1. Ca2 Hf1 O4 (space group Pbam, No. 55), free holes: r2SCAN + spin-orbit coupling thermopower S with 1e+18 carriers/cm³ at 600 K 763 μV/K, thermopower S with 1e+19 carriers/cm³ at 600 K 565 μV/K, thermopower S with 1e+20 carriers/cm³ at 600 K 368 μV/K, thermopower S with 1e+21 carriers/cm³ at 600 K 179 μV/K
2. Ba1 Ca1 P2 Zn1 (space group Cmc2₁, No. 36), at 300 K: r2SCAN+rVV10 median mean free path of heat carriers 32 nm, median group velocity of heat-carrying phonons 2.0 km/s, median relaxation time of heat-carrying phonons 14 ps
3. TaRhZn (space group P63/mmc): r2SCAN resistivity × MFP, worst axis 10.5 ×10⁻¹⁶ Ω m²
4. Y5GaTe4 (space group I4/m): r2SCAN+rVV10 11 component of the elastic stiffness tensor in Voigt notation 134 GPa, 12 component of the elastic stiffness tensor in Voigt notation 34.0 GPa, 13 component of the elastic stiffness tensor in Voigt notation 17.8 GPa, 33 component of the elastic stiffness tensor in Voigt notation 169 GPa, 44 component of the elastic stiffness tensor in Voigt notation 25.2 GPa, 66 component of the elastic stiffness tensor in Voigt notation 36.8 GPa
5. N4 Pd1 Zr6 (space group Cmcm, No. 63): r2SCAN density of electronic states at εF 0.37 per eV per atom
6. alpha-quartz GeO₂ (space group P3₁21, No. 152), vacancy–H defect pair (Vac_{O}–Hᵢ): r2SCAN (remark: v_O–H_i(+3) may not be converged) metastable trap level Et − Ev (+3/+2) 1.68 eV
7. Al2 B1 Ga1 N4 (space group R3m, No. 160): PBEsol V/N 10 Å^3/atom
8. ordered CuGa₀.₅Al₀.₅Se₂ (space group I4̄, No. 82): r2SCAN 11 component of the elastic stiffness tensor in Voigt notation 97.2 GPa, 12 component of the elastic stiffness tensor in Voigt notation 56.5 GPa, 13 component of the elastic stiffness tensor in Voigt notation 58.5 GPa, 33 component of the elastic stiffness tensor in Voigt notation 98.3 GPa, 44 component of the elastic stiffness tensor in Voigt notation 43.5 GPa, 66 component of the elastic stiffness tensor in Voigt notation 43.3 GPa
9. B2 Co1 O4 (space group C2/c, No. 15), at 300 K: r2SCAN+U phononic part of the thermal conductivity for heat flow along the crystallographic a axis 12 W/(m·K), lattice thermal conductivity κl in the b direction 13 W/(m·K), c-axis phonon thermal conductivity kph 20 W/(m·K)
10. Pd1 Pt1 Ta2 (space group Cmmm, No. 65): LDA formation energy per atom -0.5 eV per atom
11. Ca2 Cu1 Ga7 (space group P4mm, No. 99): r2SCAN 450 nm reflectance 62 %, 550 nm reflectance 60 %, 633 nm reflectance 62 %, 650 nm reflectance 62 %
12. C₁₄H₈Br₂O₂ (space group P2₁2₁2, No. 18): r2SCAN+rVV10 mean Bader atomic volume of carbon 10.0 Å³, mean Bader atomic volume of hydrogen 5.9 Å³, mean Bader atomic volume of oxygen 17.0 Å³, mean Bader atomic volume of bromine 35.4 Å³
13. Heusler Cu₂NiSn: PBE magnetization M 0.0 Bohr magnetons per atom
14. Fe1 Pd1 (space group Pm3̄m, No. 221), on the lattice of CoFe: MACE-MPA-0 (machine-learned potential) (remark: without LO-TO splitting) highest phonon wavenumber at q = 0 (without LO–TO splitting) 287 1/cm
15. TaCoIr (space group P63/mmc): r2SCAN Ta 5d orbital occupancy per atom 4.0, occupied Ta 5d band center relative to the Fermi level -3.67 eV, Co 3d orbital occupancy per atom 7.8, occupied Co 3d band center relative to the Fermi level -2.47 eV, Ir 5d orbital occupancy per atom 7.9, occupied Ir 5d band center relative to the Fermi level -3.98 eV
16. As (space group P3̄m1, No. 164), two-dimensional crystal, 4 layers: r2SCAN+D4 cleavage energy 0.3 J/m²